Calculated properties

Compound & Symmetry & Functional & Result \\
\hline
tetragonal Mn1 Nb1 Rh1 Ti1 & P4mm, No. 99 & DFT-r2SCAN & unscreened plasma frequency 3.20 eV; rms Fermi velocity ⟨v_F²⟩^(1/2) 3.63 ×10⁵ m/s; ρ_0λ product 19.0 ×10⁻¹⁶ Ω m²; ħω_p,min 1.14 eV; ω_p,max 3.84 eV; resistivity scaling figure of merit ρλ for the best axis 13.2 ×10⁻¹⁶ Ω m² \\
monoclinic Al2 Cu1 Ni4 & P21/m, No. 11 & DFT-r2SCAN & unscreened plasma frequency 4.40 eV; rms Fermi velocity ⟨v_F²⟩^(1/2) 3.92 ×10⁵ m/s; ρ_0λ product 10.5 ×10⁻¹⁶ Ω m²; ħω_p,min 4.33 eV; ω_p,max 4.48 eV; resistivity scaling figure of merit ρλ for the best axis 10.0 ×10⁻¹⁶ Ω m² \\
cubic Pt1 Rh1 Sb1 & F-43m, No. 216 & DFT-r2SCAN & unscreened plasma frequency 5.16 eV; rms Fermi velocity ⟨v_F²⟩^(1/2) 4.52 ×10⁵ m/s; ρ_0λ product 11.4 ×10⁻¹⁶ Ω m² \\
rhombohedral Ag1 Sb2 Se3 Te1 & R-3m, No. 166 & r2SCAN+rVV10 & unscreened plasma frequency 1.85 eV; rms Fermi velocity ⟨v_F²⟩^(1/2) 2.90 ×10⁵ m/s; ρ_0λ product 48.6 ×10⁻¹⁶ Ω m²; ħω_p,min 1.83 eV; ω_p,max 1.86 eV; resistivity scaling figure of merit ρλ for the best axis 45.1 ×10⁻¹⁶ Ω m² \\
tetragonal Fe1 Ni9 Si2 & P4/mmm, No. 123 & DFT-r2SCAN & unscreened plasma frequency 2.69 eV; rms Fermi velocity ⟨v_F²⟩^(1/2) 2.54 ×10⁵ m/s; ρ_0λ product 23.0 ×10⁻¹⁶ Ω m²; ħω_p,min 2.25 eV; ω_p,max 2.89 eV; resistivity scaling figure of merit ρλ for the best axis 20.3 ×10⁻¹⁶ Ω m² \\
tetragonal Ni2 Pt1 Zr1 & P4/mmm, No. 123 & DFT-r2SCAN & unscreened plasma frequency 2.44 eV; rms Fermi velocity ⟨v_F²⟩^(1/2) 2.88 ×10⁵ m/s; ρ_0λ product 42.6 ×10⁻¹⁶ Ω m²; ħω_p,min 2.16 eV; ω_p,max 2.57 eV; resistivity scaling figure of merit ρλ for the best axis 35.1 ×10⁻¹⁶ Ω m² \\
tetragonal Fe1 Ga2 Pd1 Rh4 & P4/mmm, No. 123 & DFT-r2SCAN & unscreened plasma frequency 4.36 eV; rms Fermi velocity ⟨v_F²⟩^(1/2) 5.16 ×10⁵ m/s; ρ_0λ product 16.7 ×10⁻¹⁶ Ω m²; ħω_p,min 4.12 eV; ω_p,max 4.47 eV; resistivity scaling figure of merit ρλ for the best axis 15.1 ×10⁻¹⁶ Ω m² \\
tetragonal Au1 Cu1 Sc2 & P4/mmm, No. 123 & DFT-r2SCAN & unscreened plasma frequency 5.17 eV; rms Fermi velocity ⟨v_F²⟩^(1/2) 5.32 ×10⁵ m/s; ρ_0λ product 10.2 ×10⁻¹⁶ Ω m²; ħω_p,min 4.99 eV; ω_p,max 5.52 eV; resistivity scaling figure of merit ρλ for the best axis 9.19 ×10⁻¹⁶ Ω m² \\
orthorhombic Co4 Ni3 Pt1 & Pmma, No. 51 & DFT-r2SCAN & unscreened plasma frequency 5.43 eV; rms Fermi velocity ⟨v_F²⟩^(1/2) 4.57 ×10⁵ m/s; ρ_0λ product 9.98 ×10⁻¹⁶ Ω m²; ħω_p,min 5.22 eV; ω_p,max 5.81 eV; resistivity scaling figure of merit ρλ for the best axis 8.13 ×10⁻¹⁶ Ω m² \\
monoclinic As3 Ge1 Zn2 & Cc, No. 9 & DFT-r2SCAN & unscreened plasma frequency 3.19 eV; rms Fermi velocity ⟨v_F²⟩^(1/2) 4.96 ×10⁵ m/s; ρ_0λ product 26.2 ×10⁻¹⁶ Ω m²; ħω_p,min 2.76 eV; ω_p,max 3.62 eV; resistivity scaling figure of merit ρλ for the best axis 20.0 ×10⁻¹⁶ Ω m² \\
monoclinic Fe1 P1 Sc1 & P21/m, No. 11 & DFT-r2SCAN & unscreened plasma frequency 1.53 eV; rms Fermi velocity ⟨v_F²⟩^(1/2) 2.03 ×10⁵ m/s; ρ_0λ product 47.1 ×10⁻¹⁶ Ω m²; ħω_p,min 1.29 eV; ω_p,max 1.67 eV; resistivity scaling figure of merit ρλ for the best axis 41.1 ×10⁻¹⁶ Ω m² \\
rhombohedral Ag4 Cl12 Cs1 Mn3 & R32, No. 155 & r2SCAN+U+rVV10 & unscreened plasma frequency 0.60 eV; rms Fermi velocity ⟨v_F²⟩^(1/2) 0.86 ×10⁵ m/s; ρ_0λ product 125 ×10⁻¹⁶ Ω m²; ħω_p,min 0.54 eV; ω_p,max 0.72 eV; resistivity scaling figure of merit ρλ for the best axis 99.2 ×10⁻¹⁶ Ω m² \\